Computed values

1. HfZrC (space group C2/m): r2SCAN NN Hf–C separation 2.26 Å, NN Zr–C separation 2.31 Å
2. C24H40O6 (space group P-1): r²SCAN+rVV10 NN H–O separation 0.97 Å, NN C–H separation 1.09 Å, NN C–O separation 1.22 Å, shortest C–C bond length 1.33 Å
3. monoclinic iridium palladium germanide (Ir3PdGe4) (space group Pm, monoclinic): r2SCAN NN Ir–Ge separation 2.45 Å, NN Pd–Ge separation 2.48 Å
4. tetragonal intermetallic Ni2FeAl (space group I4/mmm, tetragonal): r2SCAN NN Ni–Al separation 2.48 Å, NN Ni–Fe separation 2.48 Å
5. AcSnSbO6 (space group P-31c): r2SCAN NN Sb–O separation 1.99 Å, NN Sn–O separation 2.07 Å, NN Ac–O separation 2.55 Å
6. hexagonal RbLiSeO4 (space group P6_3, hexagonal): r2SCAN NN Se–O separation 1.64 Å, NN Li–O separation 1.94 Å, NN Rb–O separation 2.96 Å
7. tetragonal intermetallic LaYAg2 (space group P4/mmm, tetragonal): r2SCAN NN La–Ag separation 3.22 Å, NN Y–Ag separation 3.22 Å
8. triclinic chromium tantalum oxide (CrTa2O6) (space group P-1, triclinic): r²SCAN+U NN Ta–O separation 1.95 Å, NN Cr–O separation 2.04 Å
9. HgIn2Se3 (space group C2/m): r²SCAN+rVV10 NN In–Se separation 2.59 Å, NN Hg–In separation 2.68 Å
10. tetragonal intermetallic GaBi (space group P4/nmm, tetragonal): r²SCAN+rVV10 shortest Ga–Ga bond length 2.67 Å, NN Ga–Bi separation 2.74 Å
11. ScCoCuAl (space group F-43m): r2SCAN NN Co–Al separation 2.65 Å, NN Sc–Co separation 2.65 Å, NN Sc–Cu separation 2.65 Å
12. rhombohedral Zr2CBi2 (space group R-3m, rhombohedral): r²SCAN+rVV10 NN Zr–C separation 2.32 Å, NN Zr–Bi separation 3.19 Å
13. hexagonal calcium lanthanum germanide (Ca2La3Ge3) (space group P6_3/mcm, hexagonal): r2SCAN NN La–Ge separation 3.04 Å, NN Ca–Ge separation 3.28 Å
14. trigonal thallium manganese tin bromide (TlMnSnBr6) (space group P312, trigonal): r²SCAN+U+rVV10 NN Mn–Br separation 2.69 Å, NN Sn–Br separation 2.78 Å, NN Tl–Br separation 3.24 Å
15. monoclinic intermetallic Ba2Al (space group C2/m, monoclinic): r²SCAN+rVV10 shortest Al–Al bond length 2.70 Å, NN Ba–Al separation 3.51 Å
16. sternbergite (AgFe2S3): r2SCAN NN Fe–S separation 2.24 Å, NN Ag–S separation 2.51 Å